r²SCAN shifted to the HSE06 gap predicts that SmPO₄ (samarium(III) phosphate) [P2₁/c] (remark: 4f levels left out) has a photon energy at which the direct absorption coefficient reaches 1 μm⁻¹ of 7.82 eV, a calculated absorption onset energy minus bandgap of 0.23 eV, a photon energy at which the direct absorption coefficient reaches 10 μm⁻¹ of 8.09 eV, an optical absorption coefficient for vertical transitions at a wavelength of 589 nm of 0.00 per μm and an ideal solar cell efficiency η (thickness L = 0.5 μm, direct absorption) of 0.0 %.
r²SCAN + SOC predicts that the cobalt iron oxide Co₅FeO₁₂ [C2/m] has a Fe orbital moment for magnetization along [102] of 0.005 μ_B and a μ_orb of Fe (spins ∥ b) of 0.014 μ_B.
r²SCAN+rVV10 predicts that a CoAl(110)/aluminium diboride-type YB₂(101̄1) stack has an interfacial cleavage energy of 2.98 J m-2, a work of adhesion Wad (at most 2γ_metal) of 2.98 J m-2, a Young–Dupré contact angle of 83 ° and an equilibrium interfacial distance d0 of 1.81 Å.
r²SCAN+rVV10 predicts that RbCeHgTe3 [Cmcm] has an a-axis electron effective mass of 0.20 mₑ, a me* along c of 0.33 mₑ and an electron effective mass along [010] of 0.54 mₑ.